Calculated properties

According to r2SCAN+rVV10, realgar (As4S4) (P21/c) has a unit cell volume of 789.8 Å³ and a number of atoms in the cell of 32. At the r2SCAN+U level, triclinic UP2O7 (P1) shows a cell volume (Z = 4) of 669.2 Å³. At the hybrid DFT (HSE06) level, monoclinic In3AlN3As (Cm) shows a unit cell volume (Z = 2) of 265.4 Å³ and a volume per atom of 16.59 Å³. According to DFT (r2SCAN), monoclinic In3AlN3P (Cm) has a cell volume of 259.3 Å³ and a number of atoms in the cell of 16. At the DFT (r2SCAN) level, rhombohedral Cu3TiNb3O11 (R-3c) shows a unit cell volume (hexagonal axes, Z = 6) of 1233 Å³. At the CHGNet 0.3.0 (machine-learned potential) level, orthorhombic PdNiGeSi (Pmn21) shows a unit-cell volume (Z = 2) of 115.1 Å³ and a volume per atom of 14.39 Å³. At the DFT (r2SCAN) level, trigonal Ga4Al2Sb3P3 (P3m1) shows a unit cell volume of 295.5 Å³ and a number of formula units Z of 1. At the r2SCAN+rVV10 level, ZrOSe (P4/nmm) shows a volume of the conventional unit cell of 89.28 Å³, a number of atoms in the cell of 6 and a volume per atom of 14.88 Å³. At the r2SCAN+rVV10 level, monoclinic CdIn2Cl2F2 (C2/m) shows a conventional cell volume (14 atoms) of 318.8 Å³. According to DFT (r2SCAN), marcasite-type OsAs2 has a unit cell volume of 102.4 Å³ and a number of formula units Z of 2. At the r2SCAN+rVV10 level, Ba8Bi5Sb (I-4) shows a unit cell volume (28 atoms) of 1180 Å³. At the DFT (r2SCAN) level, trigonal In3O2 (P-3m1) shows a unit-cell volume of 91.30 Å³ and a number of atoms in the cell of 5. At the optB88-vdW level, Ba4InGa5Si2 (Imm2) shows a unit cell volume of 707.5 Å³, a number of atoms in the cell of 24 and a volume per atom of 29.48 Å³. At the DFT (r2SCAN) level, KBi3O5 (Pc) shows a unit cell volume of 335.7 Å³, a number of formula units Z of 2 and a volume per atom of 18.65 Å³. At the DFT (PBEsol) level, orthorhombic LaZn2 (Imma) shows a conventional cell volume (Z = 4) of 252.3 Å³. According to DFT (r2SCAN), orthorhombic MgZnSe2 (Pmc21) has a conventional cell volume of 196.2 Å³ and a number of formula units Z of 2. At the HISS level, monoclinic Nb2NiAs (P21/m) shows a volume of the unit cell of 119.9 Å³, a number of atoms in the cell of 8 and a volume per atom of 14.99 Å³. At the r2SCAN+rVV10 level, Sr3Bi2Se6 (R-3m) shows a volume of the unit cell (hexagonal axes, 33 atoms) of 984.1 Å³. At the rev-vdW-DF2 level, tetragonal CdCoS2 (P-4m2) (remark: not the ground state; doubtful: it relaxed to a cell whose proportions differ from the given one's by over 8%) shows a cell volume V of 81.19 Å³ and a number of formula units Z of 1. According to DFT (PBEsol), hexagonal Y3Pt2Ag3 (P-62m) has a unit-cell volume (Z = 1) of 168.7 Å³. According to vdW-DF3-opt1, MgNb2O6 (P-31m) has a unit cell volume (Z = 1) of 103.7 Å³. At the DFT (r2SCAN) level, argyrodite Li6O(PO4)Br shows a unit cell volume (52 atoms) of 565.8 Å³. According to PET-OMat-S (machine-learned potential), trigonal TiZrV2N4 (P3m1) has a unit cell volume of 93.35 Å³ and a number of formula units Z of 1. According to hybrid DFT (HSE06), antiperovskite Sr3PbO (Pm-3m) has a cell volume V (5 atoms) of 138.1 Å³.